When Zr2CuBi3 (#115) is calculated with r²SCAN (remark: metallic, and in good metals electrons carry most of the heat), the B/G ratio is 2.08, the vl is 3.71 km/s, the transverse sound velocity is 2.01 km/s, the average acoustic velocity is 2.24 km/s, the Debye temperature is 232 K and the glass limit of κ_lat is 0.52 W/mK.